DFT results

We ran r2SCAN+rVV10 on AlTi4Ge2AsO16 (Pmma) and found that its volume of the conventional unit cell (Z = 2) is 469.0 Å³ and its volume per atom is 9.770 Å³. When Mn₃Pt₂ (P4/mmm) is calculated with PBEsol (remark: not the ground state; doubtful), the volume of the conventional unit cell (10 atoms) is 136.1 Å³. We ran r²SCAN on Ba₂SrLa₂Al₂O₉ (I4/mmm) and found that its volume of the conventional unit cell (32 atoms) is 457.3 Å³ and its volume per atom is 14.29 Å³. When TbPtZn (Pnma) is calculated with PBE, the volume of the conventional unit cell (12 atoms) is 238.7 Å³. When BaSrAl₄S₈ (C222) is calculated with SG4, the volume of the conventional unit cell (28 atoms) is 663.8 Å³. We ran PET-OMAD-S (machine-learned potential) on BePb3Sn2Te6 (C2/m) and found that its volume of the conventional unit cell is 722.0 Å³ and its number of formula units Z is 2. When Ag3Zn2 (I4/mmm) is calculated with r²SCAN, the volume of the conventional unit cell is 158.8 Å³ and the number of formula units Z is 2. We ran LDA on MnAlPb (I4mm) (remark: doubtful: it relaxed to a cell whose proportions differ from the given one's by over 8%) and found that its volume of the conventional unit cell is 111.0 Å³ and its number of atoms in the cell is 6. We ran r²SCAN on Ni₂Cu₃ (C2/m) and found that its volume of the conventional unit cell is 109.6 Å³, its number of atoms in the cell is 10 and its volume per atom is 10.96 Å³. When Nb₃TaMo₄ (P4/mmm) is calculated with r²SCAN, the volume of the conventional unit cell (8 atoms) is 133.4 Å³. We ran r²SCAN on Y₂Ir₂Al (C2/c) and found that its volume of the conventional unit cell is 407.2 Å³ and its number of formula units Z is 4. We ran r²SCAN on SrGe₂ (strontium digermanide) (I4₁/amd) and found that its volume of the conventional unit cell (12 atoms) is 305.2 Å³ and its volume per atom is 25.43 Å³. When Ba2AgO4 (I4/mmm) is calculated with PBEsol, the volume of the conventional unit cell is 220.4 Å³ and the number of atoms in the cell is 14. We ran r²SCAN on HfTaAl (Ima2) and found that its volume of the conventional unit cell is 221.7 Å³ and its number of atoms in the cell is 12. We ran revTPSS on YbB₆ (ytterbium hexaboride) (Pm3̄m) and found that its volume of the conventional unit cell is 68.60 Å³, its number of formula units Z is 1 and its volume per atom is 9.800 Å³. We ran PET-OMat-S (machine-learned potential) on TiCoCuAl (P4mm) and found that its volume of the conventional unit cell is 52.55 Å³ and its number of atoms in the cell is 4. When fcc tin is calculated with PET-MAD-S 1.6 (machine-learned potential), the volume of the conventional unit cell (4 atoms) is 108.7 Å³. When Cs2PdF4 (C2/m) is calculated with r2SCAN+rVV10, the volume of the conventional unit cell is 305.8 Å³, the number of formula units Z is 2 and the volume per atom is 21.84 Å³. When SiSb4S7 (P-3m1) is calculated with r2SCAN+rVV10, the volume of the conventional unit cell is 277.6 Å³ and the number of atoms in the cell is 12. When Ga₂Al₂PAs₃ (R3m) is calculated with MACE-MPA-0 (machine-learned potential), the volume of the conventional unit cell (hexagonal axes) is 548.0 Å³ and the number of formula units Z is 3. We ran r²SCAN on AcIr₂In₂ (P4/nmm) and found that its volume of the conventional unit cell (10 atoms) is 229.3 Å³. We ran MACE-MPA-0 (machine-learned potential) on ferroelectric LiNbO3 (R3c) and found that its volume of the conventional unit cell (hexagonal axes, Z = 6) is 335.5 Å³ and its volume per atom is 11.18 Å³. We ran PBEsol on CaCoSi (P4/nmm) and found that its volume of the conventional unit cell (6 atoms) is 108.9 Å³. We ran r2SCAN+rVV10 on InSb (Pmma) and found that its volume of the conventional unit cell (8 atoms) is 283.9 Å³. When AlB₃N₂P₂ (Pmm2) is calculated with PBE+D3(BJ), the volume of the conventional unit cell (Z = 1) is 105.7 Å³. When Er₂NiRhAs₂ (P6̄m2) is calculated with r2SCAN+rVV10, the volume of the conventional unit cell (12 atoms) is 217.7 Å³ and the volume per atom is 18.14 Å³. We ran r²SCAN on C15 CuBe₂ and found that its volume of the conventional unit cell (24 atoms) is 211.9 Å³. We ran r²SCAN on NiIrSb (P6₃/mmc) and found that its volume of the conventional unit cell (6 atoms) is 89.34 Å³. We ran r²SCAN on Ca₃O₂Br₂ (C2/m) and found that its volume of the conventional unit cell (14 atoms) is 310.8 Å³. When HfGe (P6₃/mmc) is calculated with r²SCAN (remark: doubtful: two programs disagree under PBEsol), the volume of the conventional unit cell (4 atoms) is 82.62 Å³. When SnPt₂Se₆ (C2/m) is calculated with PBE+D3(BJ), the volume of the conventional unit cell is 409.9 Å³, the number of atoms in the cell is 18 and the volume per atom is 22.77 Å³. We ran vdW-DF2 on Ge₃Bi₆SbAs₂ (C2/m) and found that its volume of the conventional unit cell (24 atoms) is 766.0 Å³.